r2SCAN+rVV10 run on OsOCl2 [Immm] finished: EFG Vzz (O) = 2.98 ×10²¹ V/m², O quadrupolar asymmetry parameter ηQ = 0.06, unsigned quadrupole coupling constant (QCC) of O = 1.85 MHz, highest pure quadrupole resonance frequency of oxygen = 0.554 MHz, EFG Vzz (Cl) = -19.9 ×10²¹ V/m², Cl quadrupolar asymmetry parameter ηQ = 0.51
r2SCAN+rVV10 run on KHgPaCl6 [P-31c] finished: EFG Vzz (Cl) = 3.72 ×10²¹ V/m², Cl quadrupolar asymmetry parameter ηQ = 0.22, unsigned quadrupole coupling constant (QCC) of Cl = 7.34 MHz, highest pure quadrupole resonance frequency of chlorine = 3.70 MHz
r2SCAN+rVV10 run on vacancy-ordered double perovskite rubidium hexabromoplatinate finished: EFG Vzz (Rb) = 0.00 ×10²¹ V/m², EFG Vzz (Pt) = 0.00 ×10²¹ V/m², EFG Vzz (Br) = 56.0 ×10²¹ V/m², Br quadrupolar asymmetry parameter ηQ = 0.00, unsigned quadrupole coupling constant (QCC) of Br = 418 MHz, highest pure quadrupole resonance frequency of bromine = 209 MHz
r2SCAN run on PuCdPN [R-3m] finished: EFG Vzz (Cd) = 10.4 ×10²¹ V/m², Cd quadrupolar asymmetry parameter ηQ = 0.00, EFG Vzz (P) = 3.07 ×10²¹ V/m², P quadrupolar asymmetry parameter ηQ = 0.00, EFG Vzz (N) = -2.81 ×10²¹ V/m², N quadrupolar asymmetry parameter ηQ = 0.00